Calculated properties

Ga1 Li2 O4 V1 [I4̄] by TASK (remark: another spin order may be lower) → net moment 2.0 μB/formula unit
As1 Mg1 Na1 O4 [Pnma] by DFT (r2SCAN) → net magnetic moment 0.00 μB per formula unit
Co1 Fe1 Sn2 [P6/mmm] by r2SCAN+rVV10 (remark: another spin order may be lower) → net magnetic moment 3.33 μB/formula unit
GdSc4In3O12 [P3m1] by DFT (PBE) (remark: another spin order may be lower) → net moment 7.0 μB/formula unit
Tc4 Ti3 U1 [Pmmm] by DFT (r2SCAN) → net magnetic moment 0.00 μB/formula unit
B2 Re1 Ta1 [Amm2] by DFT (r2SCAN) → magnetic moment 0.00 μB per formula unit
As4 S7 W2 [R3] by r2SCAN+rVV10 → net moment 0.00 μB per formula unit
As1 Be3 P1 [Cc] by r2SCAN+rVV10 → magnetic moment per formula unit 0.00 μB
Ca1 Pb2 Sb2 [R3̄m] by DFT (r2SCAN) → magnetic moment 0.00 μB per formula unit
Br3 Cu2 Rb1 [Cmcm] by r2SCAN+rVV10 → total magnetic moment 0.00 μB/formula unit
Ag1 Au1 Ni2 [Fm3̄m] by DFT (PBEsol) → magnetic moment 0.42 μB/formula unit
Rh1 Ta1 Te2 [P3m1] by r2SCAN+rVV10 → total magnetic moment per formula unit 0.00 μB
Sc3Zn2Ga [P4/mmm] by DFT (r2SCAN) → total magnetic moment 0.00 μB/formula unit
O8 Sn2 Ti1 V1 [Immm] by AM05 (remark: another spin order may be lower) → net moment 1.00 μB/formula unit
MnSF [P3m1] by r2SCAN+SOC (remark: not the ground state) → magnetic moment 4.00 μB/formula unit
Al1 Ga3 O6 [Pna2₁] by DFT (r2SCAN) → total magnetic moment 0.00 μB/formula unit
CsCl-type CsAu [Pm-3m] by DFT (r2SCAN) → magnetic moment 0.00 μB per formula unit
NiCr(PO4)2 [P1] by r2SCAN+U → net moment per formula unit 2.67 μB
Al6 O1 [P3m1] by r2SCAN+rVV10 → total magnetic moment 0.00 μB per formula unit
Fe2 Mg1 O9 Sr3 [P3m1] by AM05 → net magnetic moment 0.00 μB per formula unit
Mn1 Ni2 Rh1 Se8 [C2/m] by sX-LDA (remark: not the ground state) → net magnetic moment per formula unit 2.71 μB
Ca1 Cu1 Y1 [Cmcm] by r2SCAN+rVV10 → net moment 0.00 μB/formula unit
Ag1 Cd2 In1 Se4 [Cm] by r2SCAN+rVV10 → magnetic moment 0.00 μB/formula unit
orthorhombic YF3 [Pnma] by hybrid DFT (HSE06) → magnetic moment 0.00 μB/formula unit
Ag2 Au1 Cl8 Np1 [P1̄] by r2SCAN+rVV10 → net moment 0.00 μB/formula unit
Mg3 Mo1 N4 [P2₁/m] by DFT (r2SCAN) → magnetic moment 0.00 μB/formula unit
BaSn2AsN [Pna21] by DFT (r2SCAN) → net moment per formula unit 0.00 μB
Ag2 S6 Sc1 Ti2 [P3̄1m] by DFT (r2SCAN) → total spin moment 0.00 μB per formula unit
Lu2Hg9Ge4F24 [P-1] by r2SCAN+D4 → total spin moment 0.00 μB per formula unit
Ba3FeNb2O9 [P-3m1] by hybrid DFT (HSE06) (remark: other calculations of this phase find no net moment) → net moment 4.00 μB/formula unit
B2 W3 [Cmmm] by DFT (r2SCAN) → magnetic moment 0.00 μB per formula unit
Co4 Ni1 Pt1 [Pmm2] by DFT (r2SCAN) (remark: another spin order may be lower) → magnetic moment 8.61 μB per formula unit